DFT results

Compound  Space group  System  Method  Remark  Result  experimental value
P63mc MoN(10-10) on F-43m CdS(100)  -  -  r2SCAN+rVV10  -  shortest distance across the interface 2.28 Å; interface dipole potential -2.12 eV  -
SrRh2SnP  P4/nmm  -  r²SCAN  -  product of resistivity and electron mean free path along the least favourable axis 27.5 ×10⁻¹⁶ Ω m²  -
YNb6Cl18  #148  -  r2SCAN+rVV10 shifted to the HSE06 gap  -  direct absorption coefficient at 589 nm 3.1 per μm  -
ScMgNi4  #216  -  r²SCAN  -  imaginary dielectric function ε2 (interband only) at 3 eV 12; imaginary dielectric function ε2 (interband only) at 5 eV 8.0  -
Th2O(PO4)2  #64  lithium at an interstitial site, optimal growth conditions for forming the defect  r2SCAN with HSE06 band edges  further charges may be stable  formation energy in the +1 charge state with the Fermi level at the valence band maximum -2.58 eV; formation energy in the 0 charge state with the Fermi level at the valence band maximum 3.35 eV  -
CrN(100) on a NiF2(101) substrate  -  -  r2SCAN+rVV10 with HSE06 band edges  -  valence band discontinuity ΔEv (positive if higher in the film) 3.12 eV; conduction band discontinuity ΔEc (positive if higher in the film) -1.25 eV  -
Sc12Ni6Al  Im-3  -  r²SCAN  -  ħω_p 1.68 eV; root-mean-square Fermi velocity 1.54 ×10⁵ m/s; ρ·λ 30.1 ×10⁻¹⁶ Ω m²; current spin polarization -3 %  -
hcp Hf  P63/mmc  +1% biaxial strain in the (10-10) plane  r²SCAN  -  minimum optical phonon frequency ω_min at the Γ point (imaginary modes negative) 84.66 cm-1; electron-phonon coupling strength λ 0.391; conduction-electron mean free path at 300 K 5.321 nm  unstrained Hf (P63/mmc): electron–phonon coupling constant = 0.34 (by McMillan's formula)